Calculated properties

## BaAgSF (space group P4/nmm), (101) surface, ending in Ba over AgF, from the bulk band edges
HSE results
surface ionization energy: 3.46 eV

## amorphous GeO2, P on Ge's site, mean over sites, Fermi level at the valence band's top, against black P and Ge
r²SCAN results
remark: the same calculation in HSE06 failed its lab check; a learned potential made the glass
formation energy (charge +1): -4.08 eV
formation energy (charge 0): -0.40 eV
formation energy (charge -1): 2.87 eV

## a-Al0.57Si0.33Y0.1O1.665
r2SCAN+rVV10 results
remark: a learned potential made the glass
Cahill-Pohl minimum thermal conductivity at 300 K: 1.2 W/(m K)
Cahill-Pohl minimum thermal conductivity at high temperature: 1.5 W/(m K)
longitudinal speed of sound: 6.74 km/s
transverse speed of sound: 3.70 km/s

## Hf2AlC (space group R-3m, rhombohedral), constrained to the Hf2GaC lattice
r²SCAN results
mean distance to the nearest neighbour: 2.425 Å
mean distance from the Al site to its 12 nearest neighbours: 3.102 Å

## BaHgF4 (space group P4/mmm, tetragonal)
GGA-PBEsol results
formation energy: -2.63 eV per atom

## YNiAs (space group P6_3mc, hexagonal), constrained to the YPdAs lattice
r²SCAN results
mean distance to the nearest neighbour: 2.681 Å
mean distance from the Ni site to its 3 nearest neighbours: 2.489 Å

## CsRb(SeH)2 (space group I4/m)
r2SCAN+rVV10 results
distance to the next valence band: 0.08 eV

## Hf5Sn3 (space group P63/mcm)
r2SCAN+rVV10 results
formation energy: -0.47 eV per atom

## YCu3Ni4O12 (space group Im-3, cubic)
r2SCAN+U results
nearest neighbours (Cu–O): 1.85 Å
nearest neighbours (Ni–O): 1.93 Å
nearest neighbours (Y–O): 2.52 Å

## TiAg2Al (space group P4/mmm, tetragonal)
HSE results
bulk modulus: 105 GPa

## RbPSe6 (space group Pca2_1, orthorhombic), r2SCAN+rVV10 optimized structure
G0W0 from r2SCAN, plus r2SCAN's shift by spin-orbit coupling results
calculated band gap: 2.92 eV

## BaGa(BO3)F2 (space group P6_3/m, hexagonal), calculated at 300 K
r²SCAN results
frequency below which heat is carried in 100 nm grains (50%): 64 cm-1
frequency below which heat is carried in 100 nm grains (90%): 249 cm-1

## C3H4N4O (space group P2_1/c, monoclinic)
r2SCAN+rVV10 results
nearest neighbours (H–N): 1.02 Å
nearest neighbours (C–H): 1.08 Å
nearest neighbours (C–O): 1.25 Å
nearest neighbours (C–N): 1.32 Å

## La2Ir2Ni (space group Immm, orthorhombic)
BLYP results
formation energy: -0.71 eV per atom

## Cd2Ga2S5 (space group P-3m1), on the lattice of Mg2Ga2S5
r2SCAN+D3(BJ) results
lowest optical phonon at the zone centre (negative if imaginary): 38.65 cm⁻¹

## Ca2Al(SO4)2ClF2·4H2O (space group I4/m), (100) surface, ending in 2 H (out of O2H2) over O, 2 O (out of O2H2) and 2 H
r²SCAN results
surface energy: 0.33 J/m²